DFT results

Formula & Symmetry & Method & Elastic constant C44 [GPa] & Elastic constant C55 [GPa] & Elastic constant C66 [GPa] & Elastic constant C14 [GPa] & Elastic constant C15 [GPa] & Elastic constant C16 [GPa] \\
\hline
triclinic C₁₂H₁₈Cd₃N₁₂O₂S₄ & P-1 & r2SCAN+rVV10 & 7.4 & 8.5 & 15.7 & 2.3 & 4.5 & 1.0 \\